DFT results

Measurements on Co5Ba5O13Cl (10H, P63/mmc) find an ordered moment of 2.27 μB (for Co, tetrahedral Co4+ site, moments along c). With hybrid DFT (HSE06), we obtain for monoclinic Co₅Ba₅O₁₃Cl (C2/m, #12) a max abs(m) in Co atomic spheres of 3.01 μB and a max abs(m) in O atomic spheres of 0.34 μB.